Computed values

Al5As3S3 (space group Pmm2) | r2SCAN+rVV10 | cell volume V 248.4 Å³ | number of atoms in the cell 11 | volume per atom 22.58 Å³
Bi4AuGd2 (space group P-4m2) | GGA-PBEsol | unit cell volume 196.3 Å³ | number of atoms in the cell 7